First-principles data

Cu2ZnSiTeS3 (No. 8), Ni-on-Zn substitution by r²SCAN with HSE06 band edges (remark: further charges may be stable) -> zero-phonon line energy E_ZPL for capture of a hole by the defect with charge -1 0.98 eV, reorganisation energy λ for hole capture by a centre of charge -1 0.13 eV, peak emission energy E_em for hole capture at charge -1 (if radiative) 0.85 eV, PL FWHM (300 K, hole capture, initial charge -1) 0.19 eV
Fr2RbH3 (No. 139) by r²SCAN+rVV10 -> calculated smallest direct band-gap energy E_g,dir 2.42 eV, calculated band gap with SOC 2.40 eV, calculated SOC-corrected minimum direct gap 2.40 eV